Computed values

crystal; space group; theory; incompressibility [GPa]
Ba3Te2F2; #12; r²SCAN+rVV10; 39